Calculated properties

crystal & symmetry & functional & result \\
\hline
rock salt YAs & - & DFT (PBEsol) & volume of the conventional unit cell 190.2 Å³; number of formula units Z 4 \\
trigonal ZnMg$_5$S$_6$ & P31m & PET-OMat-S (machine-learned potential) & volume of the conventional unit cell 271.3 Å³; number of formula units Z 1 \\
tetragonal Ag$_2$CaGe$_2$ & I4/mmm & r2SCAN meta-GGA & volume of the conventional unit cell (10 atoms) 203.7 Å³ \\
monoclinic CSi$_9$ & Cm & r2SCAN meta-GGA & volume of the conventional unit cell (Z = 2) 355.9 Å³; volume per atom 17.80 Å³ \\